{"compound": "CaLu2O4", "space_group": "Pnma, no. 62", "method": "r²SCAN0", "unit cell volume (Z = 4) [Å³]": 366.2}
{"compound": "MoNi5", "space_group": "P-1, no. 2", "method": "MACE-MPA-0 (machine-learned potential)", "unit cell volume [Å³]": 69.71, "number of atoms in the cell": 6}
{"compound": "Sn3Ge3Pb2", "space_group": "R3m, no. 160", "method": "SOGGA11", "volume of the unit cell (hexagonal axes, 24 atoms) [Å³]": 764.2}
{"compound": "MgSiPAs", "space_group": "Cc, no. 9", "method": "MACE-MPA-0+D3(BJ) (machine-learned potential)", "unit cell volume (Z = 4) [Å³]": 347.9}
{"compound": "In3PTe2", "space_group": "I4/mmm, no. 139", "method": "HSE06", "volume of the conventional unit cell [Å³]": 322.2, "number of formula units Z": 2}
{"compound": "InN", "space_group": "F-43m", "method": "LAK", "volume of the unit cell [Å³]": 130.0, "number of formula units Z": 4, "volume per atom [Å³]": 16.25}
{"compound": "LiBiH6", "space_group": "R-3, no. 148", "method": "PBEsol", "unit cell volume (hexagonal axes, 24 atoms) [Å³]": 234.8}
{"compound": "Sr2AgGa4Ge3", "space_group": "P-4m2, no. 115", "method": "r2SCAN", "conventional cell volume [Å³]": 217.1, "number of atoms in the cell": 10}
{"compound": "Fe2IrGa", "space_group": "F-43m", "method": "r2SCAN", "volume of the conventional unit cell [Å³]": 207.4, "number of formula units Z": 4, "volume per atom [Å³]": 12.96}
{"compound": "Cu3O", "space_group": "P-31m, no. 162", "method": "SevenNet-l3i5 (machine-learned potential)", "remark": "doubtful: it relaxed to a cell whose proportions differ from the given one's by over 8%", "cell volume V (8 atoms) [Å³]": 86.92}
{"compound": "MnTe", "space_group": "Fm-3m, no. 225", "method": "r2SCAN", "cell volume V (Z = 4) [Å³]": 202.6, "volume per atom [Å³]": 25.33}
{"compound": "Ca5Sn2As6", "space_group": "Pbam, no. 55", "method": "r²SCAN+rVV10", "cell volume V [Å³]": 660.9, "number of formula units Z": 2}